Simulation summary

At the DFT (PBEsol) level, MoRu2Al (P4/mmm, No. 123) shows a heat of formation of -0.26 eV atom⁻¹.
At the r²SCAN+U level, FeScF6 (Imma, No. 74) shows a heat of formation of -3.43 eV atom⁻¹.
According to DFT (r2SCAN), ZnIn2S4 (ZIS) (P3m1, No. 156) has a heat of formation of -0.76 eV atom⁻¹.
At the DFT (r2SCAN) level, LaRh2Zn3 (P6/mmm, No. 191) shows a heat of formation of -0.57 eV atom⁻¹.